Simulation summary

1. AgGaSe3Zn (space group Cm), n-type conduction: r²SCAN + SOC (remark: The undoped crystal's own electrons and holes change the coefficient by 10 μV/K or more up to 10¹⁸ per cm³ at 900 K, and the second set's often at heavier doping and lower temperature too. Those values hang on the gap, and on giving electrons and holes the same relaxation time. r2SCAN usually makes a gap too narrow. HSE06 gives these bands a gap of 1.14 eV) peak relaxation-time-normalized power factor at 900 K with S at least 100 μV K⁻¹ in absolute value 6.4 ×10¹⁰ W/(m K² s)
2. Ba3P6O6N8 (space group P-3), electrons: r²SCAN + SOC max. power factor/τ (T = 300 K) 15 ×10¹⁰ W/(m K² s), max. power factor/τ (T = 600 K) 22 ×10¹⁰ W/(m K² s), max. power factor/τ (T = 900 K) 24 ×10¹⁰ W/(m K² s)
3. BeP2 (space group P21/c), n-type conduction: r²SCAN + SOC max. power factor/τ (T = 300 K) 9.9 ×10¹⁰ W/(m K² s), max. power factor/τ (T = 600 K) 26 ×10¹⁰ W/(m K² s), max. power factor/τ (T = 900 K) 47 ×10¹⁰ W/(m K² s)
4. ordered Mg0.75Hg0.25Se (space group P-43m), valence-band holes: r²SCAN + SOC max. power factor/τ (T = 300 K) 11 ×10¹⁰ W/(m K² s), max. power factor/τ (T = 600 K) 36 ×10¹⁰ W/(m K² s), max. power factor/τ (T = 900 K) 54 ×10¹⁰ W/(m K² s)
5. Ba6O8Zr (space group Fm-3m), n-type conduction: r²SCAN + SOC peak relaxation-time-normalized power factor at 300 K with S at least 100 μV K⁻¹ in absolute value 6.1 ×10¹⁰ W/(m K² s)
6. CaLu2O4 (space group Fd-3m), valence-band holes: HSE06 + SOC max. power factor/τ (T = 300 K) 48 ×10¹⁰ W/(m K² s), max. power factor/τ (T = 600 K) 55 ×10¹⁰ W/(m K² s)
7. OSeSrZn (space group P63mc), n-type conduction: r²SCAN + SOC max. power factor/τ (T = 300 K) 2.1 ×10¹⁰ W/(m K² s), max. power factor/τ (T = 600 K) 6.0 ×10¹⁰ W/(m K² s), max. power factor/τ (T = 900 K) 12 ×10¹⁰ W/(m K² s)
8. MgHgTe2 (space group P-4m2), electrons: HSE06 + SOC peak relaxation-time-normalized power factor at 300 K with S at least 100 μV K⁻¹ in absolute value 1.3 ×10¹⁰ W/(m K² s), peak relaxation-time-normalized power factor at 600 K with S at least 100 μV K⁻¹ in absolute value 3.6 ×10¹⁰ W/(m K² s), peak relaxation-time-normalized power factor at 900 K with S at least 100 μV K⁻¹ in absolute value 17 ×10¹⁰ W/(m K² s)
9. S4Sc2Zn thiospinel, valence-band holes: r²SCAN + SOC (remark: The undoped crystal's own electrons and holes change the coefficient by 10 μV/K or more up to 10¹⁸ per cm³ at 900 K, and the second set's often at heavier doping and lower temperature too. Those values hang on the gap, and on giving electrons and holes the same relaxation time. r2SCAN usually makes a gap too narrow. HSE06 gives these bands a gap of 1.53 eV) max. power factor/τ (T = 300 K) 11 ×10¹⁰ W/(m K² s), max. power factor/τ (T = 600 K) 32 ×10¹⁰ W/(m K² s), max. power factor/τ (T = 900 K) 55 ×10¹⁰ W/(m K² s)
10. In2S (space group P31m), n-type conduction: HSE06 + SOC max. power factor/τ (T = 300 K) 11 ×10¹⁰ W/(m K² s), max. power factor/τ (T = 600 K) 32 ×10¹⁰ W/(m K² s), max. power factor/τ (T = 900 K) 49 ×10¹⁰ W/(m K² s)
11. SrBiO2(NO3) (space group Cm), electrons: HSE06 + SOC max. power factor/τ (T = 300 K) 5.8 ×10¹⁰ W/(m K² s), max. power factor/τ (T = 600 K) 11 ×10¹⁰ W/(m K² s), max. power factor/τ (T = 900 K) 11 ×10¹⁰ W/(m K² s)
12. AlGeSe (space group R-3m), n-type conduction: HSE06 + SOC max. power factor/τ (T = 300 K) 15 ×10¹⁰ W/(m K² s), max. power factor/τ (T = 600 K) 40 ×10¹⁰ W/(m K² s), max. power factor/τ (T = 900 K) 73 ×10¹⁰ W/(m K² s)
13. AuN2Te (space group P-1), n-type conduction: HSE06 + SOC max. power factor/τ (T = 300 K) 24 ×10¹⁰ W/(m K² s), max. power factor/τ (T = 600 K) 51 ×10¹⁰ W/(m K² s), max. power factor/τ (T = 900 K) 69 ×10¹⁰ W/(m K² s)
14. O7P2Zr (space group Pa-3), n-type conduction: HSE06 + SOC max. power factor/τ (T = 300 K) 11 ×10¹⁰ W/(m K² s), max. power factor/τ (T = 600 K) 21 ×10¹⁰ W/(m K² s), max. power factor/τ (T = 900 K) 23 ×10¹⁰ W/(m K² s)
15. orthorhombic AgInS2, valence-band holes: HSE06 + SOC peak relaxation-time-normalized power factor at 300 K with S at least 100 μV K⁻¹ in absolute value 11 ×10¹⁰ W/(m K² s)
16. Li4MoO5 (space group P-1), n-type conduction: r²SCAN + SOC max. power factor/τ (T = 300 K) 14 ×10¹⁰ W/(m K² s), max. power factor/τ (T = 600 K) 16 ×10¹⁰ W/(m K² s), max. power factor/τ (T = 900 K) 15 ×10¹⁰ W/(m K² s)
17. Al2O6Sr3 (space group I4/mmm), n-type conduction: r²SCAN + SOC max. power factor/τ (T = 300 K) 7.3 ×10¹⁰ W/(m K² s), max. power factor/τ (T = 600 K) 19 ×10¹⁰ W/(m K² s), max. power factor/τ (T = 900 K) 30 ×10¹⁰ W/(m K² s)
18. Ti3O3N2 (space group Cm), holes: HSE06 + SOC max. power factor/τ (T = 300 K) 9.5 ×10¹⁰ W/(m K² s), max. power factor/τ (T = 600 K) 25 ×10¹⁰ W/(m K² s), max. power factor/τ (T = 900 K) 37 ×10¹⁰ W/(m K² s)
19. Ca2MgSb2 (space group Cmc21), n-type conduction: r²SCAN + SOC (remark: The undoped crystal's own electrons and holes change the coefficient by 10 μV/K or more up to 10¹⁸ per cm³ at 900 K, and the second set's often at heavier doping and lower temperature too. Those values hang on the gap, and on giving electrons and holes the same relaxation time. r2SCAN usually makes a gap too narrow. HSE06 gives these bands a gap of 0.85 eV) max. power factor/τ (T = 300 K) 4.0 ×10¹⁰ W/(m K² s), max. power factor/τ (T = 600 K) 11 ×10¹⁰ W/(m K² s)
20. Ca3La4O9 (space group R3), valence-band holes: HSE06 + SOC max. power factor/τ (T = 300 K) 10 ×10¹⁰ W/(m K² s), max. power factor/τ (T = 600 K) 12 ×10¹⁰ W/(m K² s)
21. ordered Mg0.25Cd0.25Zn0.5O (space group I-42m), valence-band holes: r²SCAN + SOC max. power factor/τ (T = 300 K) 15 ×10¹⁰ W/(m K² s), max. power factor/τ (T = 600 K) 42 ×10¹⁰ W/(m K² s), max. power factor/τ (T = 900 K) 60 ×10¹⁰ W/(m K² s)
22. Ca3OSi (space group Pm-3m), valence-band holes: r²SCAN + SOC (remark: The undoped crystal's own electrons and holes change the coefficient by 10 μV/K or more up to 10¹⁸ per cm³ at 300 K, up to 10¹⁹ at 600 K and up to 10¹⁹ at 900 K, and the second set's often at heavier doping and lower temperature too. Those values hang on the gap, and on giving electrons and holes the same relaxation time. r2SCAN usually makes a gap too narrow. HSE06 gives these bands a gap of 0.46 eV) max. power factor/τ (T = 300 K) 6.7 ×10¹⁰ W/(m K² s), max. power factor/τ (T = 600 K) 20 ×10¹⁰ W/(m K² s), max. power factor/τ (T = 900 K) 37 ×10¹⁰ W/(m K² s)
23. RbGaCl4 (space group Pnma), electrons: HSE06 + SOC peak relaxation-time-normalized power factor at 300 K with S at least 100 μV K⁻¹ in absolute value 3.0 ×10¹⁰ W/(m K² s), peak relaxation-time-normalized power factor at 600 K with S at least 100 μV K⁻¹ in absolute value 8.2 ×10¹⁰ W/(m K² s)
24. InTa3O9 (space group P21/m), electrons: r²SCAN + SOC peak relaxation-time-normalized power factor at 300 K with S at least 100 μV K⁻¹ in absolute value 4.7 ×10¹⁰ W/(m K² s)
25. O2SSc2 (space group P-3m1), valence-band holes: HSE06 + SOC max. power factor/τ (T = 300 K) 15 ×10¹⁰ W/(m K² s), max. power factor/τ (T = 600 K) 34 ×10¹⁰ W/(m K² s), max. power factor/τ (T = 900 K) 51 ×10¹⁰ W/(m K² s)
26. BaAu2F8 (space group I-4), holes: r²SCAN + SOC (remark: The holes are so heavy that they may hop rather than move in bands, which the calculation assumes) max. power factor/τ (T = 300 K) 1.5 ×10¹⁰ W/(m K² s), max. power factor/τ (T = 600 K) 1.2 ×10¹⁰ W/(m K² s), max. power factor/τ (T = 900 K) 1.0 ×10¹⁰ W/(m K² s)
27. ordered Mg0.5Zn0.5Se0.5S0.5 (space group P3m1), valence-band holes: r²SCAN + SOC peak relaxation-time-normalized power factor at 300 K with S at least 100 μV K⁻¹ in absolute value 5.7 ×10¹⁰ W/(m K² s)
28. Ag2MgS4Si (space group I-4), valence-band holes: HSE06 + SOC max. power factor/τ (T = 300 K) 17 ×10¹⁰ W/(m K² s), max. power factor/τ (T = 600 K) 36 ×10¹⁰ W/(m K² s), max. power factor/τ (T = 900 K) 43 ×10¹⁰ W/(m K² s)
29. ordered Mg0.25Hg0.25Zn0.5Se (space group I-42m), valence-band holes: HSE06 + SOC max. power factor/τ (T = 300 K) 7.6 ×10¹⁰ W/(m K² s), max. power factor/τ (T = 600 K) 27 ×10¹⁰ W/(m K² s), max. power factor/τ (T = 900 K) 50 ×10¹⁰ W/(m K² s)
30. AsAuBa2 (space group Fm-3m), valence-band holes: r²SCAN + SOC (remark: The undoped crystal's own electrons and holes change the coefficient by 10 μV/K or more up to 10¹⁸ per cm³ at 600 K and up to 10¹⁹ at 900 K, and the second set's often at heavier doping and lower temperature too. Those values hang on the gap, and on giving electrons and holes the same relaxation time. r2SCAN usually makes a gap too narrow. HSE06 gives these bands a gap of 0.86 eV) peak relaxation-time-normalized power factor at 300 K with S at least 100 μV K⁻¹ in absolute value 29 ×10¹⁰ W/(m K² s)
31. Bi2In4S9 (space group P21/m), n-type conduction: HSE06 + SOC max. power factor/τ (T = 300 K) 7.8 ×10¹⁰ W/(m K² s), max. power factor/τ (T = 600 K) 12 ×10¹⁰ W/(m K² s), max. power factor/τ (T = 900 K) 15 ×10¹⁰ W/(m K² s)
32. La2O4Zn (space group C2/m), n-type conduction: HSE06 + SOC max. power factor/τ (T = 300 K) 3.0 ×10¹⁰ W/(m K² s), max. power factor/τ (T = 600 K) 8.1 ×10¹⁰ W/(m K² s), max. power factor/τ (T = 900 K) 14 ×10¹⁰ W/(m K² s)